## PbZnSe2 (P3m1)
PBE results
cell volume (4 atoms): 123.1 Å³